Computed values

tetragonal EuFe$_{2}$As$_{2}$ (I4/mmm, no. 139) was studied in r²SCAN, where its solar absorptance at zero transmittance equals 53 %, its VLT (10 nm film) equals 29 % and its absorptive part ε$_{2}$ of the interband dielectric function averaged from 800 to 2500 nm equals 18. Within r²SCAN+rVV10, orthorhombic Ta$_{2}$PdS$_{5}$ (Cmcm, no. 63) is found to have a solar absorptance at zero transmittance of 65 %, a VLT (10 nm film) of 44 %, a spectral extent of optical hyperbolicity of 0.00 eV and an absorptive part ε$_{2}$ of the interband dielectric function averaged from 800 to 2500 nm of 5.7.